| formula | symmetry | system | method | remark | result |
|---|---|---|---|---|---|
| Ni2N | P4/mmm | - | DFT-r2SCAN | - | field gradient Vzz (N) -2.54 ×10²¹ V/m²; field gradient's asymmetry (N) 0.00; quadrupole coupling size (N) 1.26 MHz; highest NQR line (N) 0.942 MHz |
| 4H-SiC–SiZrO4 interface | - | - | DFT-r2SCAN | a learned potential made the glass | insulator density 3.39 g/cm³; insulator's optical permittivity 2.97 |
| triclinic lithium rhodium oxide (Li5Rh3O8) | P-1 | - | DFT-r2SCAN | - | net magnetic moment 0.12 μB per atom |
| tetragonal calcium iron fluoride (CaFeF4) | I4/mcm | - | r2SCAN+U shifted to the HSE06 gap | - | onset of direct absorption at 1 per μm 5.93 eV; computed onset above band gap 1.86 eV; onset of direct absorption at 10 per μm 7.76 eV; direct absorption at 589 nm 0.00 per μm; efficiency of an ideal solar cell 0.5 μm thick by direct absorption 0.0 % |
| tetragonal strontium yttrium palladium germanide (Sr2YPd4Ge3) | P-4m2 | - | DFT-r2SCAN | metallic, and in good metals electrons carry most of the heat | bulk over shear modulus 2.90; longitudinal sound speed 4.18 km/s; transverse sound speed 2.03 km/s; mean sound speed 2.28 km/s; Debye temperature 246 K; minimum lattice thermal conductivity 0.60 W/(m K) |
| triclinic Sr2B5O9(OH)·H2O | P1 | H interstitial, in the growth that favours it most | r2SCAN with HSE06 band edges | - | formation energy with Fermi level in mid gap 1.27 eV |
| orthorhombic La-Sn compound La2Sn | Pnma | - | DFT-r2SCAN | - | interband ε2 (3 eV) 14; interband ε2 (5 eV) 7.1 |
| monoclinic Ca-Au-Bi compound Ca4AuBi | P21/m | - | DFT-r2SCAN | - | reflectance (450 nm) 42 %; reflectance (550 nm) 39 %; reflectance (633 nm) 45 %; reflectance (650 nm) 45 % |
| rhombohedral strontium molybdenum fluoride (SrMoF6) | R-3 | - | DFT-PBEsol | - | lowest optical phonon at the zone centre (negative if imaginary) 24.66 cm⁻¹ |
| monoclinic Sc-Cu-Zn compound ScCuZn3 | P21/m | - | DFT-r2SCAN | - | electrons per atom (filled shells, Sc 3d) 2.1; band centre from the Fermi level (filled shells, Sc 3d) -2.00 eV; electrons per atom (filled shells, Cu 3d) 9.7; band centre from the Fermi level (filled shells, Cu 3d) -3.69 eV; electrons per atom (filled shells, Zn 3d) 10; band centre from the Fermi level (filled shells, Zn 3d) -7.62 eV |
| orthorhombic bismuth gallium oxide (BiGaO3) | Pcca | +1.5% biaxial strain in the (010) plane | DFT-r2SCAN | - | computed smallest direct gap 2.406 eV |
| CrTcF6 | C2/m | - | r2SCAN+U | - | electron mass (along b) 0.72 m_e; electron mass (along c) 0.83 m_e |